{"compound": "Ca6Se3Te2", "space_group": "No. 12", "method": "r²SCAN", "cell volume [Å³]": 669.0, "number of formula units Z": 2}
{"compound": "scandium vanadium oxide (ScVO4)", "space_group": "No. 13", "method": "r2SCAN+rVV10", "unit-cell volume (Z = 2) [Å³]": 121.1}
{"compound": "cesium lanthanum plutonium telluride (Cs3La2PuTe6)", "space_group": "No. 12", "method": "r2SCAN+rVV10", "cell volume V (Z = 2) [Å³]": 1013}
{"compound": "scandium silver sulfide (ScAgS2)", "space_group": "No. 156", "method": "HSE06", "unit-cell volume (Z = 1) [Å³]": 84.06}
{"compound": "scandium zirconium fluoride (ScZrF7)", "space_group": "No. 113", "method": "r²SCAN", "unit cell volume [Å³]": 251.8, "number of atoms in the cell": 18}
{"compound": "intermetallic Eu3Co6Ga2", "space_group": "No. 229", "method": "PBE+U", "volume of the unit cell (44 atoms) [Å³]": 749.8, "volume per atom [Å³]": 17.04}
{"compound": "barium cobalt titanium oxide (BaCoTi2O6)", "space_group": "No. 47", "method": "r2SCAN+U", "cell volume [Å³]": 125.4, "number of formula units Z": 1}
{"compound": "intermetallic Zr3VAu2", "space_group": "No. 8", "method": "PBEsol", "conventional cell volume [Å³]": 226.3, "number of atoms in the cell": 12, "volume per atom [Å³]": 18.86}
{"compound": "HgLi2Se4Si", "space_group": "No. 40", "method": "PET-OMAD-S (machine-learned potential)", "volume of the unit cell [Å³]": 763.7, "number of atoms in the cell": 32, "volume per atom [Å³]": 23.86}
{"compound": "cadmium tin bromide (CdSnBr6)", "space_group": "No. 147", "method": "MACE-MPA-0 (machine-learned potential)", "unit cell volume [Å³]": 831.1, "number of atoms in the cell": 24}
{"compound": "calcium manganese nitride (Ca6MnN5)", "space_group": "No. 193", "method": "r²SCAN", "unit cell volume (24 atoms) [Å³]": 406.6, "volume per atom [Å³]": 16.94}
{"compound": "indium telluride (In2Te5)", "space_group": "No. 87", "method": "LDA", "unit-cell volume (Z = 2) [Å³]": 459.7}
{"compound": "lithium nickel titanium oxide (Li2NiTiO4)", "space_group": "No. 10", "method": "r2SCAN+U", "cell volume (Z = 1) [Å³]": 71.76}
{"compound": "intermetallic CoCu", "space_group": "No. 166", "method": "SevenNet-l3i5 (machine-learned potential)", "cell volume V (hexagonal axes, 12 atoms) [Å³]": 137.3}
{"compound": "KRhIn", "space_group": "F-43m", "method": "SevenNet-0 (machine-learned potential)", "unit cell volume [Å³]": 318.3, "number of atoms in the cell": 12}
{"compound": "potassium manganese vanadium oxide (KMnVO4)", "space_group": "No. 63", "method": "r2SCAN+U", "cell volume V [Å³]": 387.5, "number of atoms in the cell": 28}
{"compound": "CaHNiSi", "space_group": "No. 62", "method": "r2SCAN+rVV10", "unit cell volume (16 atoms) [Å³]": 231.4}
{"compound": "C6GaIn3N12", "space_group": "No. 146", "method": "PBEsol", "unit cell volume (hexagonal axes) [Å³]": 884.8, "number of atoms in the cell": 66}
{"compound": "calcium nickel gold silicide (CaNiAuSi2)", "space_group": "No. 119", "method": "MS-B86bl", "unit cell volume (10 atoms) [Å³]": 170.8}
{"compound": "HfFeCoIn", "space_group": "F-43m", "method": "PET-OMat-S (machine-learned potential)", "volume of the conventional unit cell (16 atoms) [Å³]": 241.7}
{"compound": "potassium oxide (K2O)", "space_group": "No. 194", "method": "r²SCAN", "volume of the unit cell (6 atoms) [Å³]": 115.7}
{"compound": "cubic Li2S", "method": "PBEsol", "cell volume V [Å³]": 180.8, "number of formula units Z": 4}
{"compound": "B2 BeNi", "method": "PBEsol", "unit cell volume [Å³]": 17.25, "number of atoms in the cell": 2}
{"compound": "intermetallic MoAl5", "space_group": "No. 182", "method": "WC", "unit cell volume [Å³]": 182.8, "number of atoms in the cell": 12}
{"compound": "PbSiGe2", "space_group": "P-4m2", "method": "PET-OMat-S (machine-learned potential)", "unit cell volume (Z = 1) [Å³]": 108.6}
{"compound": "AgC4GaN4", "space_group": "No. 215", "method": "r²SCAN", "unit cell volume [Å³]": 235.2, "number of atoms in the cell": 10}
{"compound": "B33 HfPt", "space_group": "Cmcm", "method": "PBEsol", "cell volume (8 atoms) [Å³]": 146.5, "volume per atom [Å³]": 18.31}
{"compound": "GaNOZn", "space_group": "No. 29", "method": "HSE06", "volume of the unit cell (16 atoms) [Å³]": 186.6, "volume per atom [Å³]": 11.66}
{"compound": "intermetallic BaPdInAl", "space_group": "No. 160", "method": "HSEsol+SOC", "cell volume V (hexagonal axes, 12 atoms) [Å³]": 317.7}
{"compound": "ClInLiP", "space_group": "No. 187", "method": "PBE", "cell volume V [Å³]": 108.0, "number of atoms in the cell": 4}
{"compound": "barium lead tin oxide (Ba2PbSnO6)", "space_group": "No. 123", "method": "PBE", "cell volume V [Å³]": 156.4, "number of atoms in the cell": 10, "volume per atom [Å³]": 15.64}
{"compound": "magnesium indium gallium oxide (MgIn3Ga2O8)", "space_group": "No. 44", "method": "r²SCAN", "cell volume (Z = 2) [Å³]": 345.8}